r²SCAN run on Cd₃UO₆ [P2₁/c] finished: shear modulus = 40 GPa, Young's modulus = 108 GPa
r²SCAN run on Pt4Cu7Au [P-3m1] finished: plasma frequency = 6.76 eV, rms Fermi velocity = 8.18 ×10⁵ m/s, resistivity times mean free path = 9.00 ×10⁻¹⁶ Ω m², lowest plasma frequency = 4.45 eV, highest plasma frequency = 7.66 eV, resistivity times mean free path along best axis = 7.03 ×10⁻¹⁶ Ω m²